DFT results

With LDA, we obtain for TiSiC2 (P-4m2) a theoretical smallest direct gap of 0.300 eV.

Calculations on nitratine (NaNO3) (R-3c) (at 7.5 GPa) with PBEsol yield a theoretical smallest direct gap of 3.371 eV.